Simulation summary

## NaCl-type CsI
WC results
unit cell volume (Z = 4): 442.2 Å³

## Ti3GeO8 [C2/m]
DFT-PBEsol results
conventional cell volume: 242.8 Å³
number of atoms in the cell: 24
volume per atom: 10.12 Å³

## Bi4 Cd1 Pd3 Sr2 [P-4m2, tetragonal]
HISS results
volume of the conventional unit cell: 262.8 Å³
number of formula units Z: 1
volume per atom: 26.28 Å³

## Pb5 Se6 Sn1 [P2/m, monoclinic]
DFT-PBE results
unit cell volume: 356.3 Å³
number of formula units Z: 1
volume per atom: 29.69 Å³